Computed values

Crystal & Symmetry & Functional & Resistivity times mean free path along worst axis [×10⁻¹⁶ Ω m²] \\
\hline
YAgGe$_2$ & P2$_1$/m & DFT (r2SCAN) & 42.1 \\